Computed values

r2SCAN+D3(BJ) predicts that C7H3F2N [P21/m] has a cell volume of 293.4 Å³ and a number of atoms in the cell of 26. r2SCAN+rVV10 gives niobium pentoxide [P2_1/m] a unit cell volume (Z = 2) of 172.8 Å³.